Simulation summary

With GGA-PBEsol, we obtain for ordered Mg0.5Cd0.5Te in #12 an average DOS within approximately ±0.4 eV of the Fermi level of 0.332 states/eV per atom.
Calculations on V3Cr4 in #148 (under uniaxial strain of +1% in the [0001] direction) with AM05 yield an average DOS within approximately ±0.4 eV of the Fermi level of 0.879 states/eV per atom.
With SCAN, we obtain for anti-CdI2-type Ti2O in #164 an average DOS within approximately ±0.4 eV of the Fermi level of 0.360 states/eV per atom.
With DFT-LDA, we obtain for Ni8AuInSn2 in #156 an average DOS within approximately ±0.4 eV of the Fermi level of 0.897 states/eV per atom.
Calculations on TiCr2NbO8 in #21 (under 4.5 GPa) with v2-sregTM yield an average DOS within approximately ±0.4 eV of the Fermi level of 0.199 states/eV per atom, a near-EF spin polarization of 99.83 % and a highest spin moment of any atom of 2.372 Bohr magnetons.
Calculations on a neutral Fe-on-V antisite in V2FeIr9 in P4/mmm (48-atom cell) with r²SCAN (remark: not the ground state) yield an average DOS within approximately ±0.4 eV of the Fermi level of 0.672 states/eV per atom, a near-EF spin polarization of 15.44 %, a net spin magnetisation per cell of 19.3 Bohr magnetons and a highest spin moment of any atom of 3.370 Bohr magnetons.
With HSE, we obtain for a bismuth substitutional on titanium (Bi_Ti) in gamma-CuTi-type TiAg (site fraction 1/16) an average DOS within approximately ±0.4 eV of the Fermi level of 0.362 states/eV per atom.
Calculations on a neutral aluminum vacancy (V_Al) in Ir7Al in #225 (32-atom simulation cell) with GGA-PBEsol (remark: doubtful) yield an average DOS within approximately ±0.4 eV of the Fermi level of 0.809 states/eV per atom.